compound, symmetry, system, functional, remark, result
ordered Ga0.875Al0.125P, #216, P on the Al site, DD-RSH-CAM, -, transition level ε(2+/+) measured from the VBM 1.15 eV; transition level ε(2+/+) measured down from the CBM 1.19 eV; transition level ε(+/0) measured from the VBM 1.45 eV; transition level ε(+/0) measured down from the CBM 0.88 eV; transition level ε(0/-) measured from the VBM 2.07 eV; transition level ε(0/-) measured down from the CBM 0.27 eV
InNi4Ca2Ge3, #115, -, DFT-r2SCAN, -, unscreened Drude plasma frequency ħω_p 4.60 eV; lowest unscreened intraband plasma energy over electric-field directions 3.78 eV; ħω of the lowest plasmon 13.99 eV; plasmonic figure of merit −ε′/ε″ at 633 nm 0.48; solar absorptivity of the opaque material 36 %; T_vis of a 10 nm film 37 %
Mg2Ti3, #166, "(0001)-plane biaxial strain: -2.4%, cell clamped out of plane", LDA (VWN), -, average DOS within approximately ±0.2 eV of the Fermi level 1.568 states/eV per atom; spin polarisation of the electronic states near the Fermi level 2.78 %; maximum site-projected spin moment 0.512 μB
NbCu3Te3S, #160, -, r2SCAN and r2SCAN+rVV10, signs depend on the cell's orientation, linear electrooptic coefficient r22 (ionic term) 0.26 pm/V; linear electrooptic coefficient r33 (ionic term) -0.31 pm/V; linear electrooptic coefficient r51 (ionic term) 0.02 pm/V; linear electrooptic coefficient r13 (ionic term) 0.38 pm/V
Rb2KHoF6, P21/c, -, DFT-r2SCAN, -, "Ho a-axis RMS displacement at 298 K 0.113 Å; RMS atomic displacement (Ho, b axis, 298 K) 0.109 Å; rms thermal displacement of Ho atoms parallel to c at 298 K 0.113 Å; F a-axis RMS displacement at 298 K 0.184 Å; RMS atomic displacement (F, b axis, 298 K) 0.183 Å; rms thermal displacement of F atoms parallel to c at 298 K 0.191 Å"
CaBaLi2Sb2, #164, -, r2SCAN+SOC, -, formation enthalpy -1.14 eV atom⁻¹
nickel tantalate, #113, -, PBE0, -, optical absorption threshold at 10 per micron 5.528 eV; optical reflectivity at a wavelength of 589 nm 12.72 %; refractive index at 589 nm 2.109; absorption index k at 589 nm 0.000; refractive index at 193 nm 2.751; absorption index k at 193 nm 0.292
GeSbP, #6, -, r2SCAN+rVV10 and r2SCAN, -, elastic tensor component C44 24.2 GPa; elastic tensor component C55 19.0 GPa; elastic tensor component C66 27.5 GPa; elastic tensor component C15 10.5 GPa; elastic tensor component C25 -1.8 GPa; elastic tensor component C35 4.0 GPa
Mg2P2Se6, #148, -, r2SCAN and r2SCAN+rVV10, -, highest polar LO phonon frequency 457 1/cm
Rh2CoZr, #123, "double counting: fixed, bands: r2scan, kelvin: 600", "r2SCAN+DMFT at 600 K with a fixed double counting, paramagnetic", -, "charge gap of the paramagnetic DMFT solution 0.0 eV; DMFT mass enhancement 1.38; max. long-lived local moment m_z (DMFT, PM phase) 0.43 μB; largest equal-time local moment along one axis in DMFT 1.51 μB"
C5H6MnN2O6, #14, -, DFT-HSE06, -, calculated minimum direct energy gap 4.02 eV
LuSiNO2, #74, keeping the LuTiNO2 lattice, DFT-HSE06, -, "calculated direct gap E_g,dir 2.636 eV; median energy of optical excitations 8.850 eV"